At the r2SCAN level, Au$_{2}$SbP$_{2}$ (space group C2/m, #12) shows a unit cell volume of 430.6 Å³ and a number of atoms in the cell of 20.

According to r2SCAN, yttrium scandate (YScO$_{3}$) (space group R$\bar{3}$, #148) has a unit cell volume (hexagonal axes, Z = 6) of 393.1 Å³.

At the TPSS level, SnPbAgLiS$_{2}$Se$_{2}$ (space group P1, #1) shows a unit cell volume of 200.9 Å³ and a number of atoms in the cell of 8.

At the AM05 level, W (space group Im-3m) shows a volume of the unit cell (2 atoms) of 31.44 Å³.

According to r2SCAN, TiHfAs (space group Pnma, #62) has a unit-cell volume of 207.5 Å³ and a number of atoms in the cell of 12.

At the PBEsol level, VP4 (space group C2/c) shows a cell volume (Z = 4) of 306.2 Å³ and a volume per atom of 15.31 Å³.

At the LAK level, AuGa (space group P-6m2) shows a unit cell volume of 40.96 Å³ and a number of formula units Z of 1.

At the LDA level, SbBiO$_{4}$ (space group Cmcm, #63) shows a unit cell volume of 321.7 Å³ and a number of formula units Z of 4.

According to PET-OMat-S (machine-learned potential), Zr$_{3}$Hf$_{5}$Si$_{8}$ (space group C2, #5) has a volume of the conventional unit cell of 555.2 Å³, a number of formula units Z of 2 and a volume per atom of 17.35 Å³.

According to r2SCAN, In$_{2}$Pt$_{3}$ (space group Pnma, #62) has a conventional cell volume (20 atoms) of 368.4 Å³ and a volume per atom of 18.42 Å³.

At the r2SCAN level, L21 InPd$_{2}$Tm shows a conventional cell volume (16 atoms) of 298.4 Å³ and a volume per atom of 18.65 Å³.

At the PBE level, Ni$_{2}$Hf$_{3}$Si$_{3}$ (space group Cmcm, #63) shows a volume of the conventional unit cell of 491.2 Å³ and a number of atoms in the cell of 32.